DFT results

Br₈CdHg₂Zn (R3m) by r2SCAN+rVV10 → cell volume V (hexagonal axes) 1012 Å³, number of formula units Z 3
zinc-blende CSn by DFT (r2SCAN) → unit cell volume (Z = 4) 128.7 Å³
OSSc₂Zr₆ (Fm3̄m) by SevenNet-0 (machine-learned potential) → volume of the conventional unit cell 817.1 Å³, number of formula units Z 4, volume per atom 20.43 Å³
melilite-type Be₂GeO₇Y₂ by DFT (r2SCAN) → unit cell volume (Z = 2) 262.3 Å³, volume per atom 10.93 Å³
Zr3TiSe8 (Pmm2) by DFT-PBEsol → unit cell volume 307.9 Å³, number of atoms in the cell 12
orthorhombic CaO₃V (Pnma) by DFT (r2SCAN) → unit-cell volume 213.0 Å³, number of atoms in the cell 20, volume per atom 10.65 Å³
Al₁₆Pd₇Sc₆ (Fm3̄m) by DFT (r2SCAN) → unit cell volume (Z = 4) 1911 Å³
LiTiSi2O6 (C2/c) by DFT-PBEsol → unit cell volume 419.2 Å³, number of atoms in the cell 40
GaInO₇Zn₄ (P6₃/mmc) by DFT (r2SCAN) → conventional cell volume (Z = 2) 305.8 Å³
Bi₂Se (P3̄m1) by r2SCAN+rVV10 → volume of the unit cell (36 atoms) 1145 Å³
LuMoO₄ (I4₁/a) by DFT (r2SCAN) → cell volume V (Z = 4) 285.6 Å³, volume per atom 11.90 Å³
CrIS (Pmmn) by r2SCAN+rVV10 → volume of the unit cell 153.7 Å³, number of formula units Z 2, volume per atom 25.61 Å³
Al₂Fe₂HfIr₂Zr (P4̄m2) by DFT (r2SCAN) → volume of the unit cell 117.1 Å³, number of formula units Z 1, volume per atom 14.64 Å³
PtSr₃ (R3̄c) by DFT-PBEsol → volume of the unit cell (hexagonal axes, Z = 6) 976.9 Å³
MoTa₂W₂ (R3̄m) by DFT (r2SCAN) → unit cell volume (hexagonal axes) 247.9 Å³, number of atoms in the cell 15, volume per atom 16.53 Å³
Au₃O₄ (P2₁/c) by SevenNet-l3i5 (machine-learned potential) → unit cell volume 206.1 Å³, number of atoms in the cell 14, volume per atom 14.72 Å³
AgO₄Re (I4₁/a) by MACE-MPA-0 (machine-learned potential) → unit cell volume 380.4 Å³, number of formula units Z 4
CsHSe (R3m) by DFT (LDA) (remark: doubtful: it relaxed to a cell whose proportions differ from the given one's by over 8%) → unit cell volume (hexagonal axes, 9 atoms) 263.1 Å³, volume per atom 29.24 Å³
Pb₂S₆UY (R3) by r2SCAN+rVV10 → unit cell volume (hexagonal axes) 797.1 Å³, number of atoms in the cell 30
EuGa2 (P6/mmm) by DFT-PBE → cell volume V (3 atoms) 71.91 Å³
GaHfMn (I4mm) by DFT-PBEsol → cell volume (Z = 2) 90.28 Å³
AcBLi₂SSe₃ (Cm) by r2SCAN+D3(BJ)-ATM+SOC → unit cell volume 333.2 Å³, number of atoms in the cell 16
HfSSe (P3m1) by DFT (LDA) → unit-cell volume (Z = 1) 66.02 Å³
Cr₂Si₂Sm (I4/mmm) by MACE-MPA-0 (machine-learned potential) → conventional cell volume 163.8 Å³, number of formula units Z 2
Na9ZnMn2O3F9 (R3m) by r2SCAN+U → cell volume (hexagonal axes, Z = 3) 891.4 Å³
Cu2InSn2 (C2/c) by DFT (r2SCAN) → volume of the conventional unit cell (20 atoms) 418.8 Å³
Hg₂S₃Sn (Immm) by DFT-PBEsol → unit cell volume 253.9 Å³, number of atoms in the cell 12, volume per atom 21.16 Å³
YTiO3 (Pm-3m) by DFT-PBE → unit cell volume (Z = 1) 58.85 Å³
MoSSe (P3m1) by PBE+D3(BJ) → cell volume V (12 atoms) 221.5 Å³
TaNbMo2C2 (P3m1) by WC → cell volume V 78.15 Å³, number of formula units Z 1, volume per atom 13.03 Å³
Mn5Os3 (Cmmm) by DFT (r2SCAN) → unit cell volume 215.4 Å³, number of formula units Z 2
Ba2SrS3 (Immm) by hybrid DFT (HSE06) → cell volume (12 atoms) 373.3 Å³